Calculations on Cl6K2PuTl (P21/c) with r2SCAN+U yield a Pu 5f orbital occupancy per atom of 5.2, an occupied Pu 5f band center relative to the valence band maximum of -0.53 eV, a Cl 3p orbital occupancy per atom of 5.5 and an occupied Cl 3p band center relative to the valence band maximum of -2.67 eV. With r2SCAN+rVV10, we obtain for C6H18O6OsP3S6 (C2/c) a P 3p orbital occupancy per atom of 1.3, an occupied P 3p band center relative to the valence band maximum of -6.77 eV, an O 2p orbital occupancy per atom of 4.3, an occupied O 2p band center relative to the valence band maximum of -6.05 eV, a S 3p orbital occupancy per atom of 4.5 and an occupied S 3p band center relative to the valence band maximum of -3.45 eV.